1. Li₄Cr₂Si₃O₁₀ (space group C2/c): derived from the RPA on the spins' coupling (on r2SCAN+U's orbitals) lead of the best antiparallel order over parallel spins by the RPA 13 meV per magnetic atom